CsTlZrBr6 in R3
functional: rVV10
ΔH_f: -1.72 eV atom⁻¹

Ru6LaCaB4 in Pmmm
functional: r2SCAN meta-GGA
magnetic moment: 0.00 μB/atom

GaAgLiF5 in C2/c
functional: r²SCAN + SOC
spin splitting of the valence band: 0.00 meV
valence-band linear Rashba/Dresselhaus spin-splitting coefficient: 0.00 eV Å
spin splitting Δ_CB: 0.00 meV
spin-splitting strength α in the conduction band: 0.00 eV Å

PbCu2O2 in C2/c
functional: r2SCAN meta-GGA
number of electrons in occupied 2p states per O atom: 5.1
occupied O 2p band centre relative to the VBM: -4.42 eV

KBN2H6 in P21
functional: r²SCAN+rVV10
C46: -1.8 GPa

AgRaTeF in P4/nmm
functional: r²SCAN+rVV10
electric field gradient (EFG) V_zz at fluorine nuclei: -0.33 ×10²¹ V/m²
quadrupole asymmetry parameter for fluorine: 0.00

Pt3TeS4Se in R3
functional: optB88-vdW
ΔH_f: -0.47 eV atom⁻¹

CeB4 in P4/mbm
functional: BEEF-vdW
m_spin(Ce): 0.38 μ_B

H2O in C2221
functional: HSE06 hybrid DFT
calculated minimum direct energy gap: 7.31 eV
calculated SOC-corrected band gap: 6.89 eV
experimental value: H2O (ice, P63/mmc): optical gap = 7.4 eV (ultraviolet absorption edge)

Pd2Si (10-10) on BaSe3 (100)
functional: r²SCAN+rVV10
minimum interfacial distance: 2.24 Å
interface dipole potential: -0.479 eV

Co5CuGe3 in P63/mcm
functional: r²SCAN + SOC
MAE per unit volume: 0.53 MJ/m³
E_MCA: 0.17 meV per magnetic atom
spin-only magnetisation: 0.13 T

Ga2RbCsAs2O7 in Imm2
functional: r2SCAN meta-GGA
number of electrons in occupied 4p states per Ga atom: 0.8
occupied Ga 4p band centre relative to the VBM: -3.85 eV
number of electrons in occupied 4s states per As atom: 1.3
occupied As 4s band centre relative to the VBM: -6.89 eV
number of electrons in occupied 4p states per As atom: 1.8
occupied As 4p band centre relative to the VBM: -3.54 eV

Al4RhRu3 in P4/mmm, zinc-for-aluminum substitution (next to 4 Rh and 4 Ru), 1 of 16 replaced
functional: DFT (PBEsol)
DOS within ~0.4 eV of E_F: 0.613 states/eV per atom

CaK2Br4 in Pbam
functional: r²SCAN+rVV10
K_0: 19 GPa

ZnCuPtTa in F-43m
functional: r2SCAN meta-GGA
calculated SOC-corrected band gap: 0.00 eV

tungsten bronze Nb4ZrBa3O15 in P4bm
functional: r2SCAN meta-GGA
conduction-band effective mass parallel to the ab plane: 3.8 m0
m_e*[001]: 0.56 m0

Tl2FrIF2 in P2_1/m
functional: r²SCAN+rVV10
Tl–F nearest-neighbor distance: 2.41 Å
Fr–F nearest-neighbor distance: 2.98 Å
Tl–I nearest-neighbor distance: 3.38 Å

YK3B2O6 in Pnnm, chlorine-for-oxygen substitution (site 2 of 2), 1 of 24 replaced
functional: SevenNet-0 (machine-learned potential)
substitutional energy: 2.40 eV

Sn4Cd3S3Se4 in R3m
functional: MACE-MPA-0 (machine-learned potential)
remark: without LO-TO splitting
highest Γ-point phonon frequency: 217 cm⁻¹

SiC in R-3m
functional: r2SCAN meta-GGA
magnetic moment: 0.00 μB/atom

TmMg (100) on Cu2ZnGeS4 (001)
functional: r²SCAN+rVV10 with HSE06 band edges
remark: this method failed a lab check: a barrier's change between two metals on one substrate; 4f levels left out
Schottky barrier Φ_n: 0.718 eV
Schottky barrier Φ_p: 0.943 eV

TlRh7 in Fm-3m
functional: r²SCAN+SOC
ΔH_f: 0.09 eV atom⁻¹

Sb4TeSe5 in C2/m
functional: r²SCAN+rVV10
calculated bandgap: 0.20 eV

NpBaO3 in Pm-3m
functional: r2SCAN meta-GGA
magnetic moment: 0.00 μB/atom